First-principles data

- Cu2InGaO4 [#164]: GGA-PBE conventional cell volume 102.9 Å³, number of formula units Z 1
- Na2PdF5 [C2/m]: r²SCAN volume of the conventional unit cell 236.2 Å³, number of atoms in the cell 16
- LiFeF6 [#148]: PET-OMat-S (machine-learned potential) volume of the conventional unit cell (hexagonal axes, Z = 3) 297.3 Å³
- Li2YCuAs2 [#156]: r²SCAN volume of the conventional unit cell (6 atoms) 100.1 Å³
- Pt2SSe3 [Cm]: LDA unit cell volume (12 atoms) 229.6 Å³
- Ag2Cu2Sn [#107]: HSE cell volume V (Z = 2) 168.8 Å³
- AgBiRuO4 [P21]: r2SCAN+rVV10 unit cell volume 735.8 Å³, number of formula units Z 8, volume per atom 13.14 Å³
- Mg2Zn3Ga [#194]: r²SCAN cell volume V 197.5 Å³, number of atoms in the cell 12, volume per atom 16.46 Å³
- MgNi2O3 [#15]: r²SCAN (remark: not the ground state) cell volume 219.9 Å³, number of atoms in the cell 24
- Li8Au [I4/mmm]: r²SCAN volume of the conventional unit cell (18 atoms) 324.4 Å³
- Ag2ZnGeS4 [#121]: r2SCAN+rVV10 volume of the unit cell (16 atoms) 337.8 Å³
- InGa2 [#12]: MACE-MPA-0 (machine-learned potential) volume of the unit cell (6 atoms) 130.7 Å³, volume per atom 21.78 Å³
- Sr4Pd8Bi3Sb [Fmm2]: PET-OMat-S (machine-learned potential) volume of the unit cell 1602 Å³, number of atoms in the cell 64, volume per atom 25.03 Å³
- WS3 [P4/ncc]: GGA-PBE (remark: doubtful) volume of the unit cell (Z = 4) 440.7 Å³
- MgCd2P2 [#164]: r²SCAN unit cell volume (5 atoms) 103.0 Å³
- WSeTe [#8]: optB88-vdW conventional cell volume 291.9 Å³, number of formula units Z 4, volume per atom 24.33 Å³
- strontium [#194]: r²SCAN unit cell volume 227.3 Å³, number of atoms in the cell 4
- Sn3Pb5S2Se2Te4 [#1]: GGA-PBEsol cell volume (Z = 1) 468.4 Å³, volume per atom 29.27 Å³
- wurtzite lithium fluoride: r²SCAN unit cell volume (Z = 2) 39.36 Å³
- Si(OH)2F2 [P21/c]: r2SCAN+rVV10 cell volume V 106.0 Å³, number of atoms in the cell 14, volume per atom 7.570 Å³
- RbVN2 [#227]: PET-MAD-S 1.6 (machine-learned potential) unit cell volume (Z = 8) 558.8 Å³, volume per atom 17.46 Å³
- TiWGeSi3 [#99]: r²SCAN conventional cell volume 84.65 Å³, number of atoms in the cell 6, volume per atom 14.11 Å³
- Hf2InN [#194]: HSE cell volume 134.1 Å³, number of atoms in the cell 8, volume per atom 16.76 Å³
- HfIr2Si2 [I4/mmm]: MACE-MPA-0 (machine-learned potential) volume of the conventional unit cell (10 atoms) 154.9 Å³
- K2Ca2WO6 [#12]: r²SCAN cell volume 350.5 Å³, number of atoms in the cell 22
- HfTiGe [P-62m]: PET-MAD-S 1.6 (machine-learned potential) unit cell volume 159.4 Å³, number of formula units Z 3
- zirconium(III) nitride [#194]: LAK cell volume V 49.58 Å³, number of formula units Z 2, volume per atom 12.39 Å³
- Ag2In4Ni2Bi3Sb [#5]: r²SCAN cell volume (24 atoms) 538.4 Å³, volume per atom 22.44 Å³
- NbVP8 [#5]: r²SCAN unit cell volume (Z = 2) 331.3 Å³
- Co2V3O10 [#12]: r²SCAN unit-cell volume (30 atoms) 271.5 Å³
- Zr3Ni4Si3Ge [#44]: GGA-PBEsol volume of the conventional unit cell 311.0 Å³, number of formula units Z 2
- NaCsGeCl6 [F-43m]: CHGNet 0.3.0 (machine-learned potential) unit cell volume (Z = 4) 1128 Å³